DFT results

GeSi5N8 [F-43m]
functional: DFT-r2SCAN
lattice parameter a: 7.810 Å
D_calc: 4.534 g/cm³
mean nearest-neighbour distance: 1.832 Å
distance from germanium to the closest atom in its first coordination shell: 1.846 Å
longest center-to-vertex distance in the Ge coordination polyhedron: 1.846 Å

PdBi [P63/mmc]
functional: DFT-r2SCAN
σ_abs/V for a small spherical nanoparticle in water at λ = 400–700 nm: 19 μm²/μm³
σ_abs/V for a small spherical nanoparticle in water at λ = 700–1350 nm: 2.8 μm²/μm³